Au7Zn (space group Fm-3m), In substituting for Zn, 1 in 4 / MS-B86bl (remark: doubtful: it includes the strain energy of another functional's geometry) / substitution energy -0.08 eV
Ca2Zn4Ga3Al (space group P-4m2), Cd substituting for Zn (site 2 of 3), 1 in 16 / PBEsol / substitution energy 0.24 eV
face-centered cubic elemental silver, Ge substitutional (GeAg), 1 of 27 replaced / BLYP (remark: doubtful: it includes the strain energy of another functional's geometry) / substitution energy 0.51 eV
ordered Ta0.5Nb0.5P (space group Pc), substitutional Sb on the P site (SbP) (next to 1 Nb and 5 Ta), 1 of 16 replaced / mBEEF (remark: doubtful: it includes the strain energy of another functional's geometry) / substitution energy 2.53 eV
VNbO5 (space group Pnma), substitutional Hf on the vanadium site (Hf_V), 1 of 4 replaced / r²SCAN+D3(BJ)-ATM / substitution energy 0.42 eV
Fe5Si3 (space group P63/mcm), Pd substituting for Fe (15-fold site), 1 in 20 / optB86b-vdW (remark: doubtful: it includes the strain energy of another functional's geometry) / substitution energy -0.10 eV
CuPt6W (space group P4/mmm), substitutional Pd on the Pt site (PdPt) (next to 4 Cu and 8 Pt), 1 of 24 replaced / vdW-DF3-opt2 (remark: doubtful: it includes the strain energy of another functional's geometry) / substitution energy 0.00 eV
Hf3Te2 (space group I4/mmm), Pb substituting for Hf (13-fold site), 1 in 15 / r²SCAN (remark: doubtful: it includes the strain energy of another functional's geometry) / substitution energy 1.80 eV
lithium niobite (LiNbO2), substitutional Br on the O site (BrO), 1 of 16 replaced / PBEsol / substitution energy 5.98 eV
Zr5Pb3O (space group P63/mcm), F substituting for O, 1 in 4 / r²SCAN / substitution energy 1.07 eV
Zn6BaSi2 (space group P4/mmm), substitutional Hg on the Zn site (HgZn) (12-fold site), 1 of 24 replaced / r²SCAN / substitution energy 0.10 eV
Au3PdHf2 (space group P4mm), substitutional Ti on the Hf site (TiHf) (next to 9 Au and 1 Pd), 1 of 8 replaced / MACE-MPA-0 (machine-learned potential) / substitution energy 0.44 eV
A15 trimolybdenum silicide, substitutional Li on the Si site (LiSi), 1 of 8 replaced / PBEsol (remark: doubtful) / substitution energy 2.15 eV
AgPt4La (space group F-43m), substitutional Au on the Ag site (AuAg), 1 of 4 replaced / LDA / substitution energy -0.04 eV
two-layer pseudowollastonite (calcium metasilicate), substitutional Sb on the Si site (SbSi) (site 1 of 2), 1 of 6 replaced / r²SCAN / substitution energy 6.78 eV
Ga7Ir2Sc (space group Fmmm), substitutional Al on the Ga site (AlGa) (4-fold site), 1 of 21 replaced / SevenNet-l3i5 (machine-learned potential) / substitution energy -0.27 eV
Sn2BeMgP4 (space group I-4), substitutional Zn on the Mg site (ZnMg), 1 of 4 replaced / PET-MAD-S 1.6 (machine-learned potential) / substitution energy 0.39 eV
In3Sc2YTe6 (space group C2/m), substitutional Sb on the Te site (SbTe) (site 1 of 2), 1 of 18 replaced / SevenNet-0 (machine-learned potential) / substitution energy 0.85 eV
Al5In2As5Sb2 (space group Cm), substitutional Ga on the In site (GaIn) (site 2 of 2), 1 of 6 replaced / rev-vdW-DF2 (remark: doubtful: it includes the strain energy of another functional's geometry) / substitution energy -0.25 eV
SrRh2SiGe (space group I4mm), Pb substituting for Ge, 1 in 5 / HSE06 / substitution energy 1.31 eV
Ni2As (space group Fm-3m), substitutional Pt on the Ni site (PtNi), 1 of 16 replaced / mBEEF (remark: doubtful: it includes the strain energy of another functional's geometry) / substitution energy 0.14 eV
CsCl-type RuTi, substitutional Ag on the Ti site (AgTi), 1 of 16 replaced / rev-vdW-DF2 (remark: doubtful: it includes the strain energy of another functional's geometry) / substitution energy 2.79 eV
PdTiGe (space group P-62m), substitutional Sb on the Pd site (SbPd), 1 of 9 replaced / HSE06 (remark: doubtful: it includes the strain energy of another functional's geometry) / substitution energy 3.11 eV
SrMgPd2Ga (space group I-4m2), Zn substituting for Ga, 1 in 5 / MS-B86bl (remark: doubtful: it includes the strain energy of another functional's geometry) / substitution energy 0.47 eV